PdNiSi in P3m1 by PBE => unit cell volume 80.67 Å³, number of formula units Z 2